B2 Co8 Ni1 Si4 in I-42m, tetragonal
functional: DFT-r2SCAN
mean Bader atomic volume of cobalt: 10.1 Å3
mean Bader atomic volume of nickel: 12.6 Å3
mean Bader atomic volume of silicon: 10.8 Å3
mean Bader atomic volume of boron: 6.9 Å3